DFT results

TlPuGeS₄ (P-1) by r2SCAN+rVV10 -> energy above the ground-state hull 3 meV per atom, cohesive energy 4.28 eV atom⁻¹, crystal density 6.10 g/cm3, formation energy with SOC -1.041 eV atom⁻¹
La₃MnAl₃Sn₂ (P-62m) by DFT-r2SCAN -> density of states at the Fermi level with spin-orbit coupling 0.46 per eV per atom
InAs (100)/CdSnAs₂ (100) interface, coincidence cell 3 by r2SCAN+rVV10 -> interfacial separation energy per unit area 1.67 J m-2, minimum distance across the interface 2.61 Å
Ag2CdSiO4 (Pc) by NEVPT2 -> ligand-field excitation energy to the ⁴T_1(F) state of cobalt(II) 0.86 eV, Co²⁺ ⁴A_2 → ⁴T_1(P) transition energy 2.47 eV
cubic yttrium sesquioxide, (Zr_Y + V_Y) complex by DFT-HSE06 (remark: the host may rearrange around Zr_Y–v_Y(+2); shallow levels aren't counted) -> maximum stable defect charge q 2 e
In2Hf3S6 (C2/m) by DFT-r2SCAN -> real part of the relative permittivity at 633 nm 5.1, imaginary part of the relative permittivity at 633 nm 2.3
CuC₃₂N₈Cl₁₆ (C2/m) by r2SCAN+rVV10 -> net magnetization 0.02 μB/atom
Zr6MoWN12 (Cm), +1.5% uniaxial strain along [010] by DFT-PBEsol -> mean atomic volume 12.3 A^3/atom
Sc₂NiPtC (P4/mmm) by DFT-r2SCAN -> density of states at the Fermi level with spin-orbit coupling 0.59 per eV per atom, cohesive energy including spin-orbit coupling 5.81 eV atom⁻¹
Y₃Cu₂Zn₄, (001) surface slab, approximately 8 Å thick, indexed in the unit cell of the ordered structure by HSE12s -> work function 3.56 eV
Ca₂La₃Ru (Immm) by DFT-r2SCAN -> 400–700 nm absorption cross section per volume of a sphere in water in the small-particle limit 25 μm²/μm³, 700–1350 nm absorption cross section per volume of a sphere in water in the small-particle limit 6.5 μm²/μm³
Al₃O₃N (R-3m), point defect N_O by DFT-HSE06 -> transition level ε(+1/+2) measured from the VBM 0.30 eV, transition level ε(+1/+2) measured down from the CBM 5.56 eV, transition level ε(0/+1) measured from the VBM 1.03 eV, transition level ε(0/+1) measured down from the CBM 4.82 eV, transition level ε(-1/0) measured from the VBM 1.47 eV, transition level ε(-1/0) measured down from the CBM 4.38 eV
Sr₂ZrSnO₆ (P2₁/c) by DFT-r2SCAN -> ε_∞ 4.01, vibrational part of the static dielectric constant 17.2, real part of the refractive index 2.00, linear birefringence 0.010, reflectance in the transparent region below the gap 0.112, high-frequency polarizability α_∞ 16.2 Å³ per formula unit
Ti in the Ir matrix (T = 450 K) by DFT-r2SCAN -> segregation free energy at grain boundaries (ΔF_seg) -0.215 eV, E_seg at the most stable site -0.313 eV, solute-induced volume change ΔV per solute atom 0.410 Å3
2H-moly disulfide, point defect F_S by r2SCAN+rVV10 with HSE06 band edges -> ZPL energy for electron capture by the +1 charge state 0.74 eV, lattice relaxation energy for electron capture by the +1 charge state 0.29 eV, mean phonon energy ħω for electron capture at q = +1 28 meV, lower-bound Huang-Rhys factor for capture of an electron by the defect with charge +1 10.5, classical barrier for electron capture by multiphonon emission at a center of charge +1 0.18 eV, emission peak energy for radiative electron capture in charge state +1 0.45 eV
K₃Ba₆SbAs₂O₃ (C2/m) by DFT-HSE06 -> mean atomic volume 29.4 A^3/atom